Calculated properties

Na5LiO6 in R32; HSE; unit cell volume (hexagonal axes, Z = 3) 439.0 Å³
FeB-type HfSi in Pnma; HSE; unit-cell volume (Z = 4) 135.9 Å³
Nb3Ge in Pm-3m; r²SCAN; unit cell volume (4 atoms) 69.36 Å³
Pb4CGe3 in P-4m2; r²SCAN; cell volume V (8 atoms) 226.8 Å³